First-principles data

Hf2Ni3 in Cmcm by r2SCAN meta-GGA => cell volume (Z = 4) 291.6 Å³, volume per atom 14.58 Å³